Computed values

[r2SCAN] Sr5Al5Sn (space group P-6m2): reflectivity for light of wavelength 450 nm = 52 %, reflectivity for light of wavelength 550 nm = 54 %, reflectivity for light of wavelength 633 nm = 54 %, reflectivity for light of wavelength 650 nm = 53 %
[r2SCAN] Mo-Zn compound MoZn3 (space group Pm-3m, cubic): reflectivity for light of wavelength 450 nm = 49 %, reflectivity for light of wavelength 550 nm = 42 %, reflectivity for light of wavelength 633 nm = 40 %, reflectivity for light of wavelength 650 nm = 39 %